Calculated properties

CoTi₂Zr (Cmcm) by r2SCAN -> G 40 GPa, Young's modulus E 107 GPa
B2 InY by r2SCAN -> G 23.2 GPa, Young's modulus E 61.9 GPa, Poisson ratio (ν) 0.33, crystal density 6.39 g/cm³, universal anisotropy 6.3
NiSrBaGe (R3m) by r2SCAN+rVV10 -> G 7.9 GPa, Young's modulus E 21.1 GPa, Poisson ratio (ν) 0.34, crystal density 4.47 g/cm³, modulus of hydrostatic compression 20.6 GPa, universal anisotropy 5.9
Y8AlSi2O16(AsO4) (P1) by r2SCAN -> G 57 GPa, Young's modulus E 141 GPa
ZrRh₂Si (Pnma) by r2SCAN -> G 67 GPa, Young's modulus E 181 GPa
VO₉H₄P₂ (P4/ncc) by r2SCAN+U -> G 33.5 GPa, Young's modulus E 82.1 GPa, Poisson ratio (ν) 0.22, crystal density 2.74 g/cm³, modulus of hydrostatic compression 45.9 GPa, universal anisotropy 1.4
Ni₆MoHf (P6̄m2) by r2SCAN -> G 91 GPa, Young's modulus E 240 GPa
CuDy₂Ge₄O₁₂ (P1̄) by r2SCAN -> G 44.2 GPa, Young's modulus E 116 GPa, Poisson ratio (ν) 0.31, crystal density 5.78 g/cm³, modulus of hydrostatic compression 94.2 GPa, universal anisotropy 1.1
SnK₂CsTe₃ (P2₁/c) by r2SCAN+rVV10 -> G 9 GPa, Young's modulus E 22 GPa
Zn₄Ni₃Mn (Immm) by r2SCAN -> G 53.8 GPa, Young's modulus E 144 GPa, Poisson ratio (ν) 0.34, crystal density 8.35 g/cm³, modulus of hydrostatic compression 145 GPa, universal anisotropy 4.0
VMg₄O₅ (I4/m) by r2SCAN+U -> G 129 GPa, Young's modulus E 309 GPa
MgScY₂ (P4/mmm) by r2SCAN -> G 23.7 GPa, Young's modulus E 60.2 GPa, Poisson ratio (ν) 0.27, crystal density 3.59 g/cm³, modulus of hydrostatic compression 43.0 GPa, universal anisotropy 4.0
pseudobrookite-type Ti₂CoO₅ by r2SCAN+U -> G 70.3 GPa, Young's modulus E 188 GPa
S₈O (Pca2₁) by r2SCAN -> G 4 GPa, Young's modulus E 10 GPa
Al₂ScLuO₆ (Pmn2₁) by r2SCAN -> G 129 GPa, Young's modulus E 325 GPa
GeSi (P2₁) by r2SCAN -> G 63.0 GPa, Young's modulus E 151 GPa, Poisson ratio (ν) 0.20, crystal density 3.91 g/cm³, modulus of hydrostatic compression 84.3 GPa, universal anisotropy 0.26
TcLiO₄ (P1̄) by r2SCAN -> G 17 GPa, Young's modulus E 42 GPa
RhMoTi₃ (Cmcm) by r2SCAN -> G 74.6 GPa, Young's modulus E 190 GPa, Poisson ratio (ν) 0.27, crystal density 7.34 g/cm³, modulus of hydrostatic compression 138 GPa, universal anisotropy 0.46
Al₂BaSiS₆ (P1) by r2SCAN -> G 20.3 GPa, Young's modulus E 51.5 GPa, Poisson ratio (ν) 0.27, crystal density 2.95 g/cm³, modulus of hydrostatic compression 36.5 GPa, universal anisotropy 1.4
CuMgBaAs₂ (I4̄m2) by r2SCAN -> G 23.5 GPa, Young's modulus E 61.2 GPa, Poisson ratio (ν) 0.30, crystal density 5.40 g/cm³, modulus of hydrostatic compression 50.1 GPa, universal anisotropy 1.3
Ba4Au3Br (Cmmm) by r2SCAN -> G 12.3 GPa, Young's modulus E 32.2 GPa, Poisson ratio (ν) 0.30, crystal density 6.70 g/cm³, modulus of hydrostatic compression 27.4 GPa, universal anisotropy 1.1
VMgN₂ (P2/c) by r2SCAN -> G 151.1 GPa, Young's modulus E 360 GPa
La2Ni3Zn2 (C2/m) by r2SCAN -> G 15.9 GPa, Young's modulus E 44.9 GPa, Poisson ratio (ν) 0.41, crystal density 6.98 g/cm³, modulus of hydrostatic compression 80.5 GPa, universal anisotropy 9.8
ThSi₃O₈ (C2/m) by r2SCAN -> G 83 GPa, Young's modulus E 206 GPa
AgGaAl4S8 (P-42m) by r2SCAN -> G 22.3 GPa, Young's modulus E 57.2 GPa, Poisson ratio (ν) 0.28, crystal density 2.96 g/cm³, modulus of hydrostatic compression 42.8 GPa, universal anisotropy 1.3
CdPd₂Gd₂ (P4/mbm) by r2SCAN -> G 29.4 GPa, Young's modulus E 79.0 GPa, Poisson ratio (ν) 0.35, crystal density 9.49 g/cm³, modulus of hydrostatic compression 85.2 GPa, universal anisotropy 0.40
TaHfSi (I4/mmm) by r2SCAN -> G 74.1 GPa, Young's modulus E 195 GPa, Poisson ratio (ν) 0.31, crystal density 12.1 g/cm³, modulus of hydrostatic compression 173 GPa, universal anisotropy 5.3
Mo₆MnTe₆ (C2/m) by r2SCAN+rVV10 -> G 19.4 GPa, Young's modulus E 49.9 GPa, Poisson ratio (ν) 0.28, crystal density 7.16 g/cm³, modulus of hydrostatic compression 29.0 GPa, universal anisotropy 7.9
Pd₆Ca₅Sr (Immm) by r2SCAN -> G 20.7 GPa, Young's modulus E 55.5 GPa, Poisson ratio (ν) 0.34, crystal density 5.78 g/cm³, modulus of hydrostatic compression 58.1 GPa, universal anisotropy 0.23
Ag₅Sc₄Sr (P4/mmm) by r2SCAN -> G 28.1 GPa, Young's modulus E 74.6 GPa, Poisson ratio (ν) 0.33, crystal density 6.24 g/cm³, modulus of hydrostatic compression 72.0 GPa, universal anisotropy 0.38
LiLa₂V₃O₁₂C₂ (P1̄) by r2SCAN -> G 38 GPa, Young's modulus E 99 GPa
KBa2NbO4(O2) (Pnma) by r2SCAN -> G 22 GPa, Young's modulus E 60 GPa